{"formula": "Nb7 Zr1", "sg": "P2/m, monoclinic", "xc": "GFN1-xTB (tight binding)", "remark": "doubtful: it relaxed to a cell whose proportions differ from the given one's by over 8%", "unit cell volume [Å³]": 162.9, "number of atoms in the cell": 8}
{"formula": "As1 P3 Sc6", "sg": "P2₁/m, monoclinic", "xc": "DFT (r2SCAN)", "unit cell volume [Å³]": 402.0, "number of formula units Z": 2, "volume per atom [Å³]": 20.10}
{"formula": "Br7 Ca2 Cs3", "sg": "I4/mmm, tetragonal", "xc": "r2SCAN+rVV10", "unit cell volume [Å³]": 923.0, "number of formula units Z": 2}
{"formula": "Ge2 La3 Rh7", "sg": "R3̄m, rhombohedral", "xc": "DFT (r2SCAN)", "unit cell volume (hexagonal axes, Z = 3) [Å³]": 655.6, "volume per atom [Å³]": 18.21}
{"formula": "Rb3AgBr4", "sg": "Pm-3m", "xc": "DFT (PBEsol)", "unit cell volume [Å³]": 282.4, "number of formula units Z": 1}
{"formula": "Hf4 O1 P3", "sg": "Cmmm, orthorhombic", "xc": "DFT (PBEsol)", "unit cell volume [Å³]": 255.4, "number of formula units Z": 2, "volume per atom [Å³]": 15.96}
{"formula": "monoclinic potassium chlorate", "xc": "revPBE+D3", "unit cell volume (10 atoms) [Å³]": 181.1, "volume per atom [Å³]": 18.11}
{"formula": "Y3Ag4InO8", "sg": "R-3m", "xc": "DFT (PBEsol)", "unit cell volume (hexagonal axes) [Å³]": 759.2, "number of atoms in the cell": 48}
{"formula": "Sn2BiSbSe2S3", "sg": "Cm", "xc": "PET-OMat-S (machine-learned potential)", "unit cell volume [Å³]": 508.6, "number of formula units Z": 2}
{"formula": "Al1 In1 O3", "sg": "C2/m, monoclinic", "xc": "MACE-MPA-0 (machine-learned potential)", "unit cell volume (Z = 4) [Å³]": 224.9, "volume per atom [Å³]": 11.24}
{"formula": "RbFe2Ni3As2", "sg": "R-3m", "xc": "DFT (r2SCAN)", "unit cell volume (hexagonal axes, Z = 3) [Å³]": 410.4, "volume per atom [Å³]": 17.10}
{"formula": "thorium monoantimonide (ThSb)", "sg": "Pm3̄m, cubic", "xc": "DFT (r2SCAN)", "unit cell volume (Z = 1) [Å³]": 57.70}